Computed values

Crystal, Symmetry, System, Theory, Result, expt.
MoSi2-type Ti2Pd, I4/mmm, -, r²SCAN, specific heat c at T = 300 K 0.356 J/g·K; electronic heat capacity 1.2 J/(mol K), -
Ga3P2As, "Imm2, no. 44", -, GGA-PBEsol, lowest optical phonon frequency at Γ (imaginary shown as negative) 84.12 cm⁻¹; average linear thermal expansion coefficient at 300 K 5.378 ×10⁻⁶ K⁻¹; mode-averaged Grüneisen parameter at T = 300 K 0.724; molar heat capacity at constant pressure and 300 K 134.34 J/(mol K); standard entropy at 298.15 K 171.12 J/(mol K), -
SrB2S4, "Cccm, no. 66", -, r²SCAN, isochoric heat capacity CV at T = 50 K 26.6 J/(mol K); isochoric heat capacity CV at T = 100 K 63.7 J/(mol K); isochoric heat capacity CV at T = 200 K 109.9 J/(mol K); isochoric heat capacity CV at T = 298 K 134.4 J/(mol K); isochoric heat capacity CV at T = 600 K 161.7 J/(mol K); isochoric heat capacity CV at T = 1000 K 169.4 J/(mol K), -
Nb5N4, "I4/m, no. 87", temperature: 300, "self-consistent phonons (a learned potential corrected by r2SCAN, on DFT's structure as the potential relaxed it when warm)", vibrational entropy at 300 K from SCPH with an r2SCAN-corrected machine-learning potential 194.4 J/(mol K); minimum T with no imaginary phonon modes (SCPH + r²SCAN-corrected MLIP) 0.0 K; SCPH anharmonicity σ at T = 300 K excluding zero-point fluctuations (interatomic potential corrected to the r2SCAN level) 0.19, -
PdCuGa2, "Fm-3m, no. 225", -, PBEsol+DMFT, γel 1.932 mJ/(mol K²), -
PuIn2Bi, "P4/mmm, no. 123", -, r2SCAN+rVV10, distance to the convex hull 0.0 meV atom⁻¹; energy of cohesion 3.34 eV atom⁻¹; total density of states (TDOS) at EF 0.61 per eV per atom; unrenormalised electronic heat capacity coefficient 5.76 mJ/(mol K²); D_calc 10.81 g cm⁻³; formation energy per atom including spin-orbit coupling -0.415 eV atom⁻¹, -
Sc6Co2Bi, "Immm, no. 71", -, r²SCAN, distance to the convex hull 48 meV atom⁻¹; energy of cohesion 4.30 eV atom⁻¹; total density of states (TDOS) at EF 0.62 per eV per atom; unrenormalised electronic heat capacity coefficient 13.23 mJ/(mol K²); D_calc 5.31 g cm⁻³; formation energy per atom including spin-orbit coupling -0.300 eV atom⁻¹, -
YHfRh2, "P4/mmm, no. 123", -, r²SCAN, distance to the convex hull 4 meV atom⁻¹; energy of cohesion 6.25 eV atom⁻¹; total density of states (TDOS) at EF 0.65 per eV per atom; unrenormalised electronic heat capacity coefficient 6.16 mJ/(mol K²); D_calc 10.54 g cm⁻³; formation energy per atom including spin-orbit coupling -0.908 eV atom⁻¹, -
IrAuZn2, "Cmmm, no. 65", -, r²SCAN, distance to the convex hull 3 meV atom⁻¹; energy of cohesion 3.62 eV atom⁻¹; total density of states (TDOS) at EF 0.21 per eV per atom; unrenormalised electronic heat capacity coefficient 2.00 mJ/(mol K²); D_calc 14.94 g cm⁻³; formation energy per atom including spin-orbit coupling -0.239 eV atom⁻¹, -
Pd4InSi, "Pnma, no. 62", -, r²SCAN, distance to the convex hull 13 meV atom⁻¹; energy of cohesion 4.53 eV atom⁻¹; total density of states (TDOS) at EF 0.31 per eV per atom; unrenormalised electronic heat capacity coefficient 4.38 mJ/(mol K²); D_calc 10.04 g cm⁻³, -
RbRh4O8, "C2/m, no. 12", -, r²SCAN, distance to the convex hull 0.0 meV atom⁻¹; energy of cohesion 4.60 eV atom⁻¹; total density of states (TDOS) at EF 0.27 per eV per atom; unrenormalised electronic heat capacity coefficient 8.3 mJ/(mol K²); D_calc 6.67 g cm⁻³, -
CaAgBi, "P6_3mc, no. 186", -, "ab initio molecular dynamics (r2SCAN, at a learned potential's melting point)", "latent heat of melting from ab initio MD 65.7 kJ/mol; volume change on melting 7.7 %; volume per atom of the crystalline phase at the predicted melting temperature (DFT-MD) 29.53 Å³ per atom; mass density of the liquid phase from first-principles molecular dynamics at the computed melting point 6.21 g cm⁻³; liquid-phase diffusion constant ⟨D⟩ averaged over all atoms at the computed melting point, from DFT-MD 2.4 10⁻⁵ cm²/s; electronic DOS at EF of the melt from ab initio molecular dynamics at the calculated melting temperature 0.36 per eV and atom", -
Mg2ZnIn8, P4/mmm, -, r²SCAN, energy of cohesion 2.22 eV atom⁻¹; total density of states (TDOS) at EF 0.39 per eV per atom; unrenormalised electronic heat capacity coefficient 10.2 mJ/(mol K²); D_calc 6.45 g cm⁻³, -
La2Pd2Zn15, "R-3m, no. 166", -, r²SCAN, distance to the convex hull 7 meV atom⁻¹; energy of cohesion 2.39 eV atom⁻¹; total density of states (TDOS) at EF 0.35 per eV per atom; unrenormalised electronic heat capacity coefficient 15.8 mJ/(mol K²); D_calc 7.87 g cm⁻³, -
ZrNbV2Ge2, "P4mm, no. 99", -, PBEsol+DMFT, γel 7.986 mJ/(mol K²), -
NbAu, "P4/mmm, no. 123", -, PBEsol+DMFT, γel 4.908 mJ/(mol K²), -
Ca2RhC2, "P-3m1, no. 164", -, r²SCAN, distance to the convex hull 0.0 meV atom⁻¹; energy of cohesion 5.33 eV atom⁻¹; total density of states (TDOS) at EF 0.37 per eV per atom; unrenormalised electronic heat capacity coefficient 4.35 mJ/(mol K²); D_calc 3.77 g cm⁻³, -
TiFeRhGe, "F-43m, no. 216", -, r²SCAN, distance to the convex hull 74 meV atom⁻¹; energy of cohesion 5.22 eV atom⁻¹; total density of states (TDOS) at EF 0.30 per eV per atom; unrenormalised electronic heat capacity coefficient 2.84 mJ/(mol K²); D_calc 8.65 g cm⁻³, -
PdPt5B2, Immm, -, PBEsol+DMFT, γel 9.576 mJ/(mol K²), -
MgO, Cmc21, -, PET-OMAD-S (machine-learned potential), average linear thermal expansion coefficient at 300 K 4.625 ×10⁻⁶ K⁻¹; mode-averaged Grüneisen parameter at T = 300 K 0.584; molar heat capacity at constant pressure and 300 K 36.86 J/(mol K); standard entropy at 298.15 K 30.70 J/(mol K), "MgO (Fm-3m): standard entropy = 26.95 J/(mol K) (298 K, microcrystal); MgO (NaCl type, Fm-3m): linear thermal expansion coefficient = 13.8 10⁻⁶/K; MgO (cubic, Fm-3m): heat capacity = 35.4 J/(mol K); MgO (rock salt, Fm-3m): Grüneisen parameter = 1.5"
La5Ga3, "C2/m, no. 12", -, r²SCAN, distance to the convex hull 40 meV atom⁻¹; energy of cohesion 4.04 eV atom⁻¹; total density of states (TDOS) at EF 0.94 per eV per atom; unrenormalised electronic heat capacity coefficient 17.76 mJ/(mol K²); D_calc 6.12 g cm⁻³, -
Ba8PdPt2Au, "P2/m, no. 10", -, r²SCAN, distance to the convex hull 0.0 meV atom⁻¹; energy of cohesion 3.55 eV atom⁻¹; total density of states (TDOS) at EF 0.44 per eV per atom; unrenormalised electronic heat capacity coefficient 12.6 mJ/(mol K²); D_calc 5.47 g cm⁻³; formation energy per atom including spin-orbit coupling -0.595 eV atom⁻¹, -
LaIrSi2, R-3m, -, r²SCAN, distance to the convex hull 28 meV atom⁻¹; energy of cohesion 6.08 eV atom⁻¹; total density of states (TDOS) at EF 0.37 per eV per atom; unrenormalised electronic heat capacity coefficient 3.48 mJ/(mol K²); D_calc 8.30 g cm⁻³; formation energy per atom including spin-orbit coupling -0.983 eV atom⁻¹, -
Co3RuPd4Si4, "I-42m, no. 121", -, PBEsol+DMFT, γel 43.46 mJ/(mol K²), -
NiV2Si2, "P4/mbm, no. 127", -, PBEsol+DMFT, γel 11.580 mJ/(mol K²), -
Al3Ni2, Immm, -2% biaxial strain in the (100) plane, PBEsol+DMFT, γel 5.200 mJ/(mol K²), -
NbFeS5, "P2_1/m, no. 11", "isolated sheet, 1 ML", PBEsol+DMFT, γel 23.625 mJ/(mol K²), -
Sc5NbCo6, "Immm, no. 71", -, r²SCAN, distance to the convex hull 0.0 meV atom⁻¹; energy of cohesion 4.87 eV atom⁻¹; total density of states (TDOS) at EF 0.33 per eV per atom; unrenormalised electronic heat capacity coefficient 9.2 mJ/(mol K²); D_calc 6.07 g cm⁻³, -
Ti5NbBi2, P-4m2, -, r²SCAN, distance to the convex hull 26 meV atom⁻¹; energy of cohesion 4.46 eV atom⁻¹; total density of states (TDOS) at EF 0.55 per eV per atom; unrenormalised electronic heat capacity coefficient 10.48 mJ/(mol K²); D_calc 8.27 g cm⁻³; formation energy per atom including spin-orbit coupling -0.127 eV atom⁻¹, -
PdSb2 phase, -, -, r²SCAN, volume change relative to the constituent elements -11.15 %; formation enthalpy -100.95 kJ/mol; energy relative to competing phases -16.77 kJ/mol, -
TaCoAu, "Cmcm, no. 63", -, r²SCAN, distance to the convex hull 71 meV atom⁻¹; energy of cohesion 5.44 eV atom⁻¹; total density of states (TDOS) at EF 0.37 per eV per atom; unrenormalised electronic heat capacity coefficient 2.64 mJ/(mol K²); D_calc 15.86 g cm⁻³; formation energy per atom including spin-orbit coupling -0.082 eV atom⁻¹, -
LuNi5, "P6/mmm, no. 191", "uniaxially strained by +3% along [0001], zero transverse strain", PBEsol+DMFT, γel 43.566 mJ/(mol K²), -